Simulation summary

At the r²SCAN level, Be9Mo2Hf (R-3m, no. 166) shows a zz component of the Hf electric-field-gradient tensor in its principal axis system of -14.7 ×10²¹ V/m², a hafnium electric field gradient (EFG) asymmetry parameter of 0.00, an absolute value of the nuclear quadrupole coupling constant of hafnium of 1196 MHz, a highest pure quadrupole resonance frequency of hafnium of 256 MHz, a zz component of the Mo electric-field-gradient tensor in its principal axis system of 4.09 ×10²¹ V/m² and a molybdenum electric field gradient (EFG) asymmetry parameter of 0.00.
According to r²SCAN, W2EuKO8 (C2/c, no. 15) has a computed min. direct gap of 0.66 eV and a computed band-gap energy (incl. SOC) of 0.66 eV.
At the GGA-PBEsol level, TiSi (P4/mmm) (remark: without LO-TO splitting) shows a maximum zone-center phonon frequency (no LO-TO splitting) of 364 cm⁻¹.
At the HSE level, a (11-20)-oriented AuCaP surface (P63/mmc, no. 194) (4.2 Å thick) shows a CBM depth below vacuum of 3.02 eV.
At the r2SCAN+rVV10 with HSE06 band edges level, I-42d MgGeP2(001) on P4/nmm LaSF(001) shows a barrier height for holes going from the film to the substrate of 2.01 eV and a barrier height for electrons going from the substrate to the film of 1.74 eV.
According to GGA-PBEsol, Zn2SnSe4 (I-4) (at 3 GPa) has a computed bandgap of 0.77 eV.
At the r2SCAN+rVV10 level, a random solid solution of SnS0.25Se0.75 (Pnma, no. 62) shows an E_form of -0.49 eV/atom.
At the r2SCAN with HSE06 band edges level, Li on Zn's site in Mg2ZnSeS2 (Cmc21) (remark: further charges may be stable) shows an acceptor level (−1/0) above E_v of 1.13 eV and an acceptor level (−1/0) below E_c of 2.68 eV.
At the r2SCAN+rVV10 level, Sc4CaSe4I2 (P-3m1, no. 164) shows a volume of 24.4 Å^3/atom.
According to GGA-PBEsol, a (11-20)-oriented Nb3ZrCN3 surface (P3m1, no. 156) (6.1 Å thick) has a near-Fermi-level density of states (DOS, window half-width ≈ 0.2 eV) of 0.635 states/eV per atom.
According to HSE06+SOC, ZrSiSe (P4/nmm, no. 129) has a thermopower S (undoped, a direction, 600 K) of 21 μV/K, a thermopower S (undoped, a direction, 900 K) of 22 μV/K, an undoped c-axis Seebeck coefficient at 300 K of -34 μV/K, an undoped c-axis Seebeck coefficient at 600 K of -45 μV/K and an undoped c-axis Seebeck coefficient at 900 K of -44 μV/K.
According to r²SCAN, InAcIO6 (P312, no. 149) has a number of electrons in occupied 5f states per Ac atom of 0.4, a mean energy of the filled actinium 5f states measured from the Fermi level of -3.89 eV, a number of electrons in occupied 5p states per I atom of 1.8, a mean energy of the filled iodine 5p states measured from the Fermi level of -7.45 eV, a number of electrons in occupied 2p states per O atom of 4.8 and a mean energy of the filled oxygen 2p states measured from the Fermi level of -3.91 eV.
According to r2SCAN with HSE06 band edges, substitutional P on the Si site in Al2Fe3Si3 (P-1, no. 2) (on the 2i (0.18, 0.98, 0.89) site) has a ZPL (e⁻ capture at q = +1) of 0.52 eV, a Franck-Condon shift d_FC for capture of an electron by a center of charge +1 of 0.09 eV, a PL band maximum ħω_max for radiative capture of a CBM electron in charge state +1 of 0.43 eV and a full width at half maximum of the emission band at 300 K for electron capture at charge +1 of 0.16 eV.
At the r2SCAN+U level, In2GaVO6 (R3) shows an in-plane (ab) hole effective mass of 4.8 m_0 and a hole effective mass along c of 9.4 m_0.
According to r2SCAN+rVV10, a Sb(0001)/baddeleyite-structured HfO2(001) stack (remark: this method failed a lab check: a work of adhesion's change between two substrates) has a work of separation of 0.47 J m⁻² and a work of adhesion (limited to the metal's work of cohesion) of 0.47 J m⁻².
At the r²SCAN level, Hf2Pb4Sb2O13 (Imm2, no. 44) shows a DOS effective mass m_d* of the conduction band of 0.36 m_0, a N_c at 300 K of 5.5e+18 cm⁻³, an energy difference between the first and second conduction bands of 1.79 eV, an effective mass of a hole (m*_h) of 1.4 m_0, a hole density-of-states effective mass of 1.6 m_0 and a N_V (300 K) of 4.9e+19 cm⁻³.
At the r2SCAN+U level, MnVF5 (Immm) shows an E_form of -3.05 eV/atom.
At the r2SCAN+rVV10 with HSE06 band edges level, N on Se's site in CuAlSnSe4 (I-4) (in the growth that favours it most) (remark: further charges may be stable) shows a defect formation energy at the valence band maximum (q = 0) of 2.97 eV and a defect formation energy at the valence band maximum (q = -1) of 3.54 eV.
At the r2SCAN-L level, Bi3SbS3 (P21/m, no. 11) (ε_biax = -2% in the (100) plane) shows a computed direct gap E_g,dir of 0.981 eV.
According to HSE, PtSiS (Pca21) (at 15 GPa) has a computed bandgap of 2.17 eV.
According to r²SCAN, Tl2GeSe3 (P-1, no. 2) (ε_biax = +1.5% in the (001) plane) (remark: doubtful) has a CBM effective mass of 0.63 m_0.
At the r2SCAN+rVV10 level, RhPt2Te6 (P-31m, no. 162) shows a computed E_g (1L) of 0.00 eV.
According to r²SCAN, CuAgF6 (P312, no. 149) has a distance to the convex hull of 12 meV atom⁻¹, an atomization energy per atom of 2.91 eV/atom and a crystallographic density D_x of 5.00 g/cm³.
According to r2SCAN+rVV10, a (201)-oriented VCsO2Cl2 surface (Pnma, no. 62) has an E_surf of 0.24 J m⁻².
According to r2SCAN+D4, the (0001) surface of Li14Pt5B10C10 (R-3m) has a work function φ of 6.23 eV.
At the r²SCAN level, SnNi2Co2Si (Pmc21, no. 26) (SL with (m, n) = (1, 1)) (remark: doubtful: the average over energy may be far from the value at the Fermi level itself, and can even change the other way) shows a near-Fermi-level density of states (DOS, window half-width ≈ 0.4 eV) of 0.516 states/eV per atom.
According to PBEsol+U, SnHgEuS4 (Ama2, no. 40) has a frequency of the most intense IR-active phonon of 150 cm⁻¹, a highest infrared intensity among the vibrational modes of 331 km/mol, an infrared intensity sum of 2054 km/mol and a maximum polar-mode LO frequency ω_LO of 381 cm⁻¹.
At the r²SCAN level, a (10-10)-oriented NiAs-type PtSb surface (P63/mmc, no. 194) (Sb-terminated, with 2 Pt beneath) shows a surface relaxation Δz of the outer Sb atoms (relative to the slab center, outward positive) of -0.16 angstrom.
At the r²SCAN level, VCaOS2 (C2/m, no. 12) shows a r.m.s. amplitude of vibration of calcium parallel to the a axis at 298 K of 0.106 angstrom, a b-axis RMS displacement of Ca at 298 K of 0.081 angstrom, a Ca c-axis RMS displacement at 298 K of 0.093 angstrom, a r.m.s. amplitude of vibration of vanadium parallel to the a axis at 298 K of 0.104 angstrom, a b-axis RMS displacement of V at 298 K of 0.100 angstrom and a V c-axis RMS displacement at 298 K of 0.107 angstrom.
At the r2SCAN+rVV10 level, YFrS4 (P4/nbm, no. 125) shows a number of electrons in occupied 4d states per Y atom of 1.8, a number of electrons in occupied 3p states per S atom of 4.5 and a VBM-referenced center of mass of the occupied S 3p partial DOS of -3.45 eV.
According to HSE, Pt5FeI12 (I-4m2, no. 119) has a computed min. direct gap of 0.97 eV.
At the HSE level, FeYF6 (R-3, no. 148) shows a size of the largest magnetic moment inside any iron atomic sphere of 4.15 Bohr magnetons.